Simulation summary

AgSc₂Y₆ (P4₂/mnm) by r2SCAN => shortest Y–Ag distance 3.16 Å, shortest Y–Sc distance 3.27 Å